formula	symmetry	functional	remark	K/G	longitudinal speed of sound [km/s]	transverse speed of sound [km/s]	average sound velocity [km/s]	Debye temperature [K]	minimum lattice thermal conductivity [W/(m·K)]
CaRhAsO6	No. 163	DFT (r2SCAN)	-	2.22	6.40	3.40	3.80	492	1.4
Nb2CoAl3	P63/mmc	DFT (r2SCAN)	metallic, and in good metals electrons carry most of the heat	1.60	7.00	4.08	4.53	550	1.4
KNaCdSnS4	I-4	r²SCAN+rVV10	-	2.65	3.69	1.85	2.07	208	0.47
spinel Co3S4	-	DFT (r2SCAN)	-	1.65	6.34	3.67	4.08	491	1.2
CrSiF6	No. 2	r²SCAN+U	-	1.22	4.29	2.68	2.95	387	1.0
Ca2Ga2Si	No. 12	DFT (r2SCAN)	metallic, and in good metals electrons carry most of the heat	1.30	5.49	3.38	3.73	389	0.84
ScFe2Pd9	No. 123	DFT (r2SCAN)	metallic, and in good metals electrons carry most of the heat	2.62	5.06	2.55	2.86	346	0.94
Nb2Ir2GaSb	No. 122	DFT (r2SCAN)	-	2.43	5.16	2.66	2.98	332	0.82
ScMn2Ge2	No. 139	DFT (r2SCAN)	metallic, and in good metals electrons carry most of the heat	1.73	4.87	2.78	3.09	361	0.89
VMoZn4	No. 216	DFT (r2SCAN)	metallic, and in good metals electrons carry most of the heat	1.37	5.58	3.39	3.75	464	1.2
Y10Mn13C18	I-43m	DFT (r2SCAN)	metallic, and in good metals electrons carry most of the heat	1.44	6.89	4.13	4.57	582	1.5
HfAg2Zn3	P6/mmm	DFT (r2SCAN)	metallic, and in good metals electrons carry most of the heat	2.07	4.49	2.44	2.72	318	0.80
Ba3Zr2MoO9	No. 12	r²SCAN+U	-	1.76	6.75	3.84	4.27	522	1.4
Sc3SiSe	No. 11	DFT (r2SCAN)	metallic, and in good metals electrons carry most of the heat	1.69	5.89	3.39	3.76	400	0.90
Sr2AlSbSe5	Cmc21	r²SCAN+rVV10	-	1.86	3.94	2.20	2.45	244	0.52
Fe6Al2B	P-62m	DFT (r2SCAN)	metallic, and in good metals electrons carry most of the heat	2.07	6.26	3.39	3.79	499	1.4
KCr3S5	No. 12	DFT (r2SCAN)	-	1.53	5.63	3.32	3.68	409	0.95
NaCaScCl6	P-31c	r²SCAN+rVV10	-	2.13	4.22	2.26	2.53	256	0.56
Ca2ZnF6	No. 14	DFT (r2SCAN)	-	1.59	4.48	2.62	2.91	361	0.94
YBe13	No. 226	DFT (r2SCAN)	metallic, and in good metals electrons carry most of the heat	0.86	10.6	7.15	7.80	1098	3.1
La2Cu2O5	No. 84	DFT (r2SCAN)	-	2.62	5.66	2.85	3.19	398	1.1
C6H5O7PSSn2	No. 2	r²SCAN+rVV10	-	2.48	3.50	1.79	2.01	258	0.73
Pt5Sn	No. 65	DFT (r2SCAN)	metallic, and in good metals electrons carry most of the heat	4.50	4.02	1.66	1.88	223	0.65
Co7Ga3	No. 12	DFT (r2SCAN)	metallic, and in good metals electrons carry most of the heat	2.06	5.82	3.16	3.52	464	1.3
Sr2MgPt2Al	No. 72	DFT (r2SCAN)	metallic, and in good metals electrons carry most of the heat	2.57	3.33	1.68	1.89	195	0.45
Y2FeGe2	No. 12	DFT (r2SCAN)	metallic, and in good metals electrons carry most of the heat	1.50	5.20	3.09	3.42	373	0.85
Ti6PtSb2	No. 189	DFT (r2SCAN)	metallic, and in good metals electrons carry most of the heat	2.08	5.44	2.95	3.29	373	0.92
La4CoZn3	P4/mmm	DFT (r2SCAN)	metallic, and in good metals electrons carry most of the heat	1.88	3.60	2.01	2.24	226	0.49
Sc5PSe4	No. 87	DFT (r2SCAN)	metallic, and in good metals electrons carry most of the heat	1.68	5.66	3.26	3.62	396	0.91
Sr3LaFe2Ta2O12	No. 1	r²SCAN+U	-	2.27	6.08	3.20	3.58	456	1.3
K3SbSe4	R3c	r²SCAN+rVV10	-	2.80	2.64	1.30	1.46	138	0.29
C6H6AgNO3S	No. 14	r²SCAN+rVV10	-	3.31	3.87	1.79	2.02	277	0.88